## MnFe$_{5}$Al$_{4}$ in P4/mmm
SevenNet-l3i5 (machine-learned potential) results
volume of the unit cell: 118.2 Å³
number of formula units Z: 1
volume per atom: 11.82 Å³

## Sr$_{2}$Ru$_{4}$GaGeAs$_{2}$ in Amm2
SCAN+rVV10 results
volume of the unit cell (Z = 2): 377.5 Å³

## Hf$_{2}$Fe$_{3}$Co in P6$_{3}$/mmc
r²SCAN results
volume of the unit cell: 172.7 Å³
number of atoms in the cell: 12

## InAl$_{2}$BSb$_{4}$ in P3m1
PBEsol results
volume of the unit cell (8 atoms): 220.3 Å³